Computed values

Calculations on CaTiOF<sub>4</sub> (P2<sub>1</sub>/c) with DFT (r2SCAN) yield a unit cell volume of 388.6 Å³ and a number of atoms in the cell of 28.
With PET-OMAD-S (machine-learned potential), we obtain for MgIn<sub>2</sub> (P-62m) a volume of the conventional unit cell (6 atoms) of 143.0 Å³ and a volume per atom of 23.84 Å³.
Calculations on ZnIn<sub>4</sub>SiN<sub>6</sub> (Cm) with optB88-vdW yield a cell volume of 340.0 Å³ and a number of formula units Z of 2.
With DFT (r2SCAN), we obtain for MgH<sub>2</sub> (Fd-3m) a unit-cell volume (Z = 8) of 204.5 Å³.